Calculated properties

## Ta4Pt5 in I4/mmm
DFT-PBEsol results
unit cell volume (Z = 2): 288.2 Å³
volume per atom: 16.01 Å³